Calculated properties

At the DFT-r2SCAN level, Mn4ON2 [P4_2/nmc] shows a net magnetic moment μ of 0.00 μB per atom.
According to DFT-PBE, Nb2MoB6 [R-3m] has a computed band gap Eg of 0.00 eV.
At the DFT-r2SCAN level, CaYS2 [R-3m] shows a net magnetic moment μ of 0.00 μB per atom.
At the DFT-r2SCAN level, Ac2MgSnO6 [P2_1/c] shows a net magnetic moment μ of 0.00 μB per atom.
According to DFT (LDA), a two-dimensional (2D) nanosheet of VS2 [P-3m1] (N = 2 layers) has a cleavage energy of 0.32 J/m^2.
At the DFT-PBEsol level, a two-dimensional (2D) nanosheet of PbPSe3 shows a CBM depth below vacuum of 4.11 eV.
According to DFT-PBEsol, löllingite-type RuAs2 (biaxially strained by +2% in the (001) plane, cell otherwise fixed) has a lowest zone-center optical phonon frequency (negative if imaginary) of 124.1 cm-1.
According to DFT-r2SCAN, CaZnSn [P6_3/mmc] has a D_calc of 4.95 g/cm³, a signed distance to the hull of all other phases (positive above) of 24 meV per atom, a cohesive energy of the solid of 2.84 eV per atom and an electronic density of states at the Fermi level N(EF) of 0.09 per eV per atom.
At the HSEsol level, LiSn2Cl5 [P1] shows a computed band gap Eg of 3.25 eV.
According to DFT-r2SCAN, Y2TaReN6 [Pc] has a D_calc of 8.62 g/cm³, a signed distance to the hull of all other phases (positive above) of 15 meV per atom and a cohesive energy of the solid of 6.42 eV per atom.
According to DFT-PBEsol, cubic Na3SbSe4 (biaxial ε∥ = +1%, (001) plane) has a lowest zone-center optical phonon frequency (negative if imaginary) of 56.87 cm-1.
At the DFT-PBE level, Nb2CSn [P6_3/mmc] (in the Nb2CAs lattice) shows a density of states within about 0.2 eV of the Fermi energy of 0.290 states/eV per atom.
At the PBEsol, Reuss's bound at 300 K level, Hf3ZrHg5 [I4mm] shows a PBEsol Reuss bulk modulus KR at room temperature of 109.2 GPa.
According to r2SCAN+rVV10, BaFe2S3 [Amm2] has a D_calc of 4.36 g/cm³ and a cohesive energy of the solid of 4.79 eV per atom.
According to DFT-r2SCAN, CuGaSi2As4 [I-42m] (temperature: 300) has a max. principal κL (300 K, BTE, r2SCAN) of 33.43 W/m-K, a direction-averaged phonon thermal conductivity of the isotopically pure crystal at room temperature from the Boltzmann transport equation with r2SCAN of 30.84 W/m-K, a four-phonon scattering fraction for heat-carrying modes at room temperature from the Boltzmann transport equation with r2SCAN of 11 % and a phonon mean free path at 50% cumulative lattice thermal conductivity at room temperature (BTE, r2SCAN) of 271.0 nm.
According to DD-r2SCANH with spin-orbit coupling, BaGeN2 [Cmce] has an Eg^dir − Eg (DD-r2SCANH) of 0.00 eV.
At the r2SCAN+rVV10 level, ScAlN2 [P6_3mc] shows a net magnetic moment μ of 0.00 μB per atom.
At the r2SCAN+rVV10 level, Cs3AgCl4 [P-4m2] shows an E_f of -1.91 eV per atom.
According to DFT-PBEsol, tetragonal Pt2Si (under 7.5 GPa) has a bulk modulus K of 268 GPa.
According to DFT-PBEsol, MgGa2ZrN4 [R3m] has a maximum longitudinal piezoelectric stress coefficient e of 1.99 C/m², a largest longitudinal piezoelectric strain constant d33* of 10.2 pC/N, a peak longitudinal piezo voltage constant g of 43.5 mV m/N, a highest shear piezoelectric constant d of any crystal cut of 20.5 pC/N, a dh of 0.1 pC/N and a largest squared coupling factor for thickness-extensional (TE) vibration of a plate of 4.9 %.
At the revPBE level, the (100) face of IrNiGe2 [Pmn2_1] (film 5.4 angstroms in thickness) (remark: doubtful: it includes the strain energy of another functional's geometry) shows a γ_surf of 1.57 J/m^2.
According to DFT-r2SCAN, SrPdO3 [Pm-3m] (no spin) has a computed band gap Eg of 0.00 eV.
According to PBEsol on HSE06 bands with spin–orbit coupling, AlBNP [P3m1] (uniaxial strain ε = +0.5% along [11-20]) has a μn (directional avg., T = 300 K) of 340.9 cm2/V·s, an electron mobility parallel to the applied stress at room temperature of 276.8 cm2/V·s, an average electron mobility perpendicular to the stress at room temperature of 372.9 cm2/V·s, a one-third of the trace of the hole mobility tensor at room temperature of 214.4 cm2/V·s, a hole mobility along the stress direction at room temperature of 206.4 cm2/V·s and a mean transverse hole mobility μh (⊥ loading axis, T = 300 K) of 218.3 cm2/V·s.
According to DFT-r2SCAN, the (100) face of Si5CGe4 [Imm2] (film 3.7 angstroms in thickness) has a VBM depth below vacuum of 5.26 eV.
At the DFT-PBEsol level, ScCuS2 [P3m1] shows a lowest zone-center optical phonon frequency (negative if imaginary) of 108.7 cm-1, an isotropic average of the lattice thermal conductivity tensor at room temperature of 5.292 W/m-K, a lattice thermal conductivity perpendicular to the c axis at room temperature of 5.834 W/m-K, a c-axis component of the lattice thermal conductivity tensor at room temperature of 4.209 W/m-K and a κl,avg (300 K, no isotope scattering) of 5.316 W/m-K.
At the DD-r2SCANH with spin-orbit coupling level, CsAuO2 [Im-3m] shows a computed band gap Eg of 2.74 eV.
At the DFT-PBEsol level, RbLaO2 [R-3m] shows a bulk modulus K of 72 GPa.
According to DFT-r2SCAN, YNiGa2 [Cmcm] has a D_calc of 6.96 g/cm³, a signed distance to the hull of all other phases (positive above) of 14 meV per atom, a cohesive energy of the solid of 4.31 eV per atom and an electronic density of states at the Fermi level N(EF) of 0.36 per eV per atom.
At the DFT-HSE06 level, Ge2Si7Cl [R-3m] shows a computed Eg^dir of 1.86 eV.
According to DFT-HSE06, NaInSi2As4 [I-4] has a computed band gap Eg of 0.89 eV.
At the DFT-r2SCAN level, AgCuAl [P3m1] shows a lowest zone-center optical phonon frequency (negative if imaginary) of 79.20 cm-1.
According to r2SCAN+rVV10, Cs2SbS2 [C2/m] has a computed Eg^dir of 1.96 eV.